Computed values

MACE-MPA-0 (machine-learned potential) predicts that GeNi2 (P4/nmm) has a volume of the unit cell of 74.74 Å³ and a number of formula units Z of 2.
r²SCAN+rVV10 gives beta-Br3CsPb a unit cell volume (Z = 2) of 395.0 Å³.